First-principles data

rhombohedral lithium thallium platinum oxide (Li₃Tl₃PtO₈) in R3̄m, rhombohedral / DFT-HSE06 / calculated minimum direct band gap: 2.01 eV / calculated E_g^SOC: 1.85 eV / calculated E_g^dir (with SOC): 1.85 eV